- MnFe3Ga2 (C2/c): r2SCAN energy above hull 76 meV/atom, cohesive energy 3.90 eV/atom, states at Fermi level 0.38 per eV per atom, unenhanced Sommerfeld coefficient 5.40 mJ/(mol K²), density 7.97 g/cm³
- tetragonal MgTi2Co3 (P4/mmm): r2SCAN energy above hull 20 meV/atom, cohesive energy 4.47 eV/atom, states at Fermi level 0.42 per eV per atom, unenhanced Sommerfeld coefficient 5.88 mJ/(mol K²), density 6.10 g/cm³
- cubic thulium dihydride (TmH2): r2SCAN energy above hull 0.0 meV/atom, states at Fermi level 0.19 per eV per atom, unenhanced Sommerfeld coefficient 1.35 mJ/(mol K²), density 8.77 g/cm³; vs experiment: density = 8.61 g/cm³ (fluorite)
- tetragonal PaAsTe (I4/mmm): r2SCAN+rVV10 energy above hull 0.0 meV/atom, cohesive energy 5.20 eV/atom, states at Fermi level 0.74 per eV per atom, unenhanced Sommerfeld coefficient 5.25 mJ/(mol K²), density 9.54 g/cm³, formation energy with spin-orbit coupling -1.075 eV/atom
- CrTi4S8 (C2/m): r2SCAN energy above hull 0.0 meV/atom, cohesive energy 5.03 eV/atom, states at Fermi level 0.39 per eV per atom, unenhanced Sommerfeld coefficient 12.0 mJ/(mol K²), density 3.54 g/cm³
- cubic LaYAgIn (F-43m): r2SCAN energy above hull 34 meV/atom, cohesive energy 3.79 eV/atom, states at Fermi level 0.77 per eV per atom, unenhanced Sommerfeld coefficient 7.24 mJ/(mol K²), density 6.74 g/cm³
- tetragonal Cu2AlGeTe4 (I-42m): r2SCAN+rVV10 energy above hull 71 meV/atom, cohesive energy 3.44 eV/atom, states at Fermi level 0.33 per eV per atom, unenhanced Sommerfeld coefficient 6.24 mJ/(mol K²), density 5.49 g/cm³, formation energy with spin-orbit coupling -0.170 eV/atom
- monoclinic Sr6AlIr2O12 (C2/m): r2SCAN energy above hull 0.0 meV/atom, cohesive energy 5.49 eV/atom, states at Fermi level 0.06 per eV per atom, unenhanced Sommerfeld coefficient 2.7 mJ/(mol K²), density 6.65 g/cm³, formation energy with spin-orbit coupling -2.518 eV/atom
- orthorhombic Hf2Fe2Al (Immm): r2SCAN energy above hull 148 meV/atom, cohesive energy 5.33 eV/atom, states at Fermi level 0.53 per eV per atom, unenhanced Sommerfeld coefficient 6.30 mJ/(mol K²), density 10.14 g/cm³, formation energy with spin-orbit coupling -0.205 eV/atom
- tetragonal MgAu5Zn (P4/mmm): r2SCAN energy above hull 58 meV/atom, cohesive energy 3.15 eV/atom, states at Fermi level 0.32 per eV per atom, unenhanced Sommerfeld coefficient 5.18 mJ/(mol K²), density 14.33 g/cm³, formation energy with spin-orbit coupling -0.254 eV/atom
- monoclinic Ag2MnSe3 (C2/c): r2SCAN energy above hull 70 meV/atom, cohesive energy 3.09 eV/atom, states at Fermi level 0.37 per eV per atom, unenhanced Sommerfeld coefficient 5.28 mJ/(mol K²), density 6.42 g/cm³
- Sr2IrSbN (P4/mmm): r2SCAN+rVV10 energy above hull 76 meV/atom, cohesive energy 4.65 eV/atom, states at Fermi level 0.42 per eV per atom, unenhanced Sommerfeld coefficient 4.95 mJ/(mol K²), density 6.93 g/cm³, formation energy with spin-orbit coupling -0.833 eV/atom